r2SCAN+rVV10 gives monoclinic Ta2PtSe4S2 (space group C2/m) an absorption cross section per particle volume (C_abs/V) for a small sphere immersed in water, 400 to 700 nm of 6.9 μm²/μm³ and an absorption cross section per particle volume (C_abs/V) for a small sphere immersed in water, 700 to 1350 nm of 4.9 μm²/μm³.